Simulation summary

[r2SCAN+U] monoclinic MnO5Se (space group C2/c, No. 15): Weiss constant θ = -287 K
[r²SCAN] CsKRhF6 (space group P312): Weiss constant θ = -0.94 K
[r2SCAN+U+rVV10] NiMn2O6 (space group C2/m): Weiss constant θ = 41 K
[r2SCAN+U] K3V3O8 (space group P-3m1): Weiss constant θ = -26 K
[r2SCAN+U] monoclinic GaInFeF6 (space group C2, No. 5): Weiss constant θ = -0.27 K
[r²SCAN] CoMo2S4 (space group C2/c): Weiss constant θ = -318 K
[r2SCAN+U] orthorhombic NiMnO3H (space group Cmc2_1, No. 36): Weiss constant θ = -215 K
[r²SCAN] Gd2O3 (space group Ia-3): Weiss constant θ = -29 K; vs experiment: Curie-Weiss temperature -18 K
[r²SCAN] monoclinic CrCuSrSe3 (space group P2_1/m, No. 11): Weiss constant θ = 201 K
[r2SCAN+U] orthorhombic WHfO4 (space group Cmmm, No. 65): Weiss constant θ = -101 K
[r2SCAN+U] cubic MoNaK2F6 (space group Fm-3m, No. 225): Weiss constant θ = -1.3 K
[r2SCAN+U] SrCd2MnF8 (space group I-4): Weiss constant θ = -0.85 K